First-principles data

MnCoGa₂ [#123]
functional: DFT-PBE
net magnetic moment: 2.26 μB per formula unit

Sc₃InSe₆ [#146]
functional: r²SCAN0
net magnetic moment: 0.00 μB/formula unit

Fe₅Rh [#12]
functional: DFT-r2SCAN
net magnetic moment: 14.78 μB per formula unit

Mg₁₆In₇SbP₈N₃₂ [#8]
functional: r²SCANh
net magnetic moment per formula unit: 0.00 μB

barium metatantalate [#55]
functional: DFT-HSE06
total magnetic moment: 0.00 μB per formula unit

murashkoite (iron monophosphide)
functional: DFT-PBEsol
remark: not the ground state
total spin moment: 0.36 μB per formula unit

cesium strontium bromide [#62]
functional: r²SCAN+rVV10
total spin moment per formula unit: 0.00 μB

Mg₂ZnSe₂S [#9]
functional: r²SCAN+rVV10
total spin moment: 0.00 μB/formula unit

Cs₂LiPS₄ [#15]
functional: DFT-r2SCAN
magnetic moment: 0.00 μB per formula unit

HfMoO5 [Pbcm]
functional: r²SCAN+rVV10
total magnetic moment: 0.00 μB per formula unit

Ti₆BP₂ [#189]
functional: DFT-r2SCAN
total magnetic moment per formula unit: 0.00 μB

Li2Ba2(SO4)3 [P213]
functional: DFT-HSE06
magnetic moment per formula unit: 0.00 μB

Tl₃Ca₄O₉ [#12]
functional: r²SCAN+rVV10
total magnetic moment per formula unit: 1.00 μB

Ca₂₄Ru₅ReO₃₆ [#147]
functional: DFT-r2SCAN
magnetic moment per formula unit: 3.00 μB

RuPdPt14 [P4/mmm]
functional: DFT-r2SCAN
magnetic moment: 0.00 μB/formula unit

In₂CrTe₄ [#164]
functional: r²SCAN+rVV10
remark: the magnetic order is undecided
magnetic moment per formula unit: 3.94 μB